DFT results

Compound	Symmetry	Method	Lowest optical phonon at the zone centre (negative if imaginary) [cm⁻¹]
HfSiC$_{2}$	#115	DFT (PBEsol)	211.5
LiGa2Ge	Fm-3m	PET-MAD-S 1.6 (machine-learned potential)	77.48